Q: What does DFT-HSE06 give for ZnCoS₂ (space group P4̄m2)?
A: The largest spin moment on one atom is 2.505 μB.

Q: What does DFT-PBEsol give for Na₃LuBr₆ (space group R3) (cell parameters taken from Na₃LuCl₆) (remark: without LO-TO splitting)?
A: The top optical phonon is 229 cm⁻¹.

Task: estimate the DFT-HSE06 result for delta-Er2S3 (space group P21/m) (remark: 4f levels left out).
Answer: calculated least direct gap 2.30 eV
As measured, it has a band gap of 2.58 eV (monoclinic, single crystal).

Q: What does r2SCAN and r2SCAN+rVV10 give for defect chalcopyrite ZnGa₂Te₄?
A: The largest Pockels coefficient is 5.72 pm/V, the largest n3r is 156 pm/V and the largest n3r over the permittivity along the field is 13.5 pm/V.

Q: What does DFT-r2SCAN give for Ca₇CoN₆ (space group Pbcn)?
A: The electron density of states mass is 4.9 m_e, the effective density of conduction states at 300 K is 2.7e+20 per cm³, the distance to the next conduction band of its spin is 0.00 eV, the hole mass is 8.9 m_e, the hole density of states mass is 11 m_e and the effective density of valence states at 300 K is 9.3e+20 per cm³.

Q: What does r2SCAN+U give for SrMnO2Cl (space group Cmcm)?
A: The largest spin moment within a sphere is 3.20 μB.

Task: estimate the DFT-r2SCAN result for Pt₃AuO₆ (space group Cmmm).
Answer: bulk modulus 222 GPa

Task: estimate the DFT-r2SCAN result for the (001) surface of SrP7 (space group P21/c) (ending in P over P, P, P, P and P, from the bulk band edges).
Answer: surface ionization energy 5.48 eV

Task: estimate the RS-DDH result for LuSbI₆ (space group C2) (ε_biax = +2% in the (001) plane, all other strains zero).
Answer: calculated smallest direct gap 3.614 eV

Task: estimate the r2SCAN+rVV10 result for Ba₂AgAu₄Sb₃ (100) (space group P4̄m2) (outermost layer BaAu₂Sb₂, subsurface BaAgAu₂Sb).
Answer: work function 3.96 eV

Task: estimate the HISS result for CdIn₂SnAs₄ (space group I4̄2m).
Answer: mean electron mass 0.04 electron masses

Task: estimate the r2SCAN+rVV10 result for BaGdAuSe₃ (space group Cmcm).
Answer: electrons per atom (filled shells, Ba 5p) 6.0, band centre from the valence band top (filled shells, Ba 5p) -13.05 eV, electrons per atom (filled shells, Gd 5d) 1.9, electrons per atom (filled shells, Gd 4f) 7.1, band centre from the valence band top (filled shells, Gd 4f) -5.06 eV and electrons per atom (filled shells, Au 5d) 9.6

Task: estimate the DFT-r2SCAN result for La₂MgPt₂Al₃ (space group Cm).
Answer: permittivity at 633 nm (ε1) -3.2 and permittivity at 633 nm (ε2) 21

Q: What does r2SCAN shifted to the HSE06 gap give for EuI₂·2H₂O (space group C2/c)?
A: The onset of direct absorption at 1 per μm is 4.04 eV, the calculated onset above band gap is 0.50 eV, the onset of direct absorption at 10 per μm is 4.47 eV, the direct absorption at 589 nm is 0.00 per μm and the efficiency of an ideal solar cell 0.5 μm thick by direct absorption is 0.0 %.

Q: What does DFT-r2SCAN give for K₂CaTa₂O₇ (space group I4/mmm)?
A: The quadrupole coupling size (Ca) is 0.346 MHz, the highest NQR line (Ca) is 0.074 MHz, the field gradient Vzz (Ta) is -23.0 ×10²¹ V/m², the field gradient's asymmetry (Ta) is 0.00, the quadrupole coupling size (Ta) is 1762 MHz and the highest NQR line (Ta) is 378 MHz.

Q: What does DFT-r2SCAN give for Na2Li2B2O5 (space group Cmcm)?
A: The nearest neighbours (B–O) is 1.35 Å, the nearest neighbours (Li–O) is 1.88 Å and the nearest neighbours (Na–O) is 2.31 Å.